Calculated properties

Crystal & Space group & Case & Functional & Result \\
\hline
Ti5Nb2Mo2 & C2/m & - & r2SCAN & elastic constant C$_{46}$ 1.6 GPa \\
Ba2 Lu1 O6 P1 & Fm$\bar{3}$m & +0.8% equibiaxial strain in (001) & HSE06 & minimum optical phonon frequency ω$_{min}$ at the Γ point (imaginary modes negative) 134.3 cm^-1 \\
Sr2LuPaO6 & P21/c & - & r2SCAN & average QTAIM atomic volume of Sr 16.9 Å³; average QTAIM atomic volume of Lu 11.8 Å³; average QTAIM atomic volume of Pa 15.4 Å³; average QTAIM atomic volume of O 15.2 Å³ \\
MgBe2ZnSe3S & Cm & - & PBEsol & bulk modulus B 69 GPa \\
Fe1 O8 Rb1 Ru2 & C2/m & - & r2SCAN+U shifted to the HSE06 gap & n(0) 2.29; optical dielectric constant 5.23; index of refraction n for 589 nm light 2.59; long-wavelength Δn 0.129; birefringence Δn at 589 nm 0.209; optical absorption edge at 1 μm⁻¹ (direct transitions only) 1.88 eV \\
Ga1 Hf6 N1 Tl1 & F$\bar{4}$3m & - & r2SCAN & E$_{f}$ -0.50 eV atom⁻¹ \\
AsCl2Br & P1 & at 8 GPa & rVV10 & minimum optical phonon frequency ω$_{min}$ at the Γ point (imaginary modes negative) 72.34 cm^-1 \\
I6 Pb5 S2 & C2/m & - & r2SCAN+rVV10 shifted to the HSE06 gap & theoretical absorption onset relative to the band gap 0.38 eV; optical absorption edge at 10 μm⁻¹ (direct transitions only) 3.26 eV; direct absorption coefficient at 589 nm 0.00 per μm; ideal PCE at 0.5 μm absorber thickness (direct transitions only) 6.7 % \\